DFT-r2SCAN predicts that CaB2C2 (space group P4/mbm) has a magnetic moment of 0.00 μB/formula unit.
DFT-PBE predicts that BaFe<sub>2</sub>O<sub>4</sub> (barium iron oxide) (space group No. 5) has a magnetic moment of 0.00 μB/formula unit.